Computed values

Formula; Symmetry; Method; Result
tetragonal Al6WNb; P4/mmm, #123; r2SCAN meta-GGA; computed band-gap energy 0.00 eV
orthorhombic FeMgGe; Pnnm, #58; r2SCAN meta-GGA; magnetic moment per atom 0.00 μB/atom